| Formula | Space group | Theory | max. spin moment in a sphere (excl. 4f moments) [μB] | Mean spin-splitting energy over the uppermost 1 eV of the occupied bands [eV] | Average spin splitting in the lowest 1 eV of unoccupied states [eV] | Largest transport spin polarization [%] | Energy difference E_non-AM − EAM between the most stable non-altermagnetic and altermagnetic orders [meV per magnetic atom] |
|---|---|---|---|---|---|---|---|
| TbCoSi | Pnma | DFT (r2SCAN) | 1.04 | 0.047 | 0.081 | 15 | 6.8 |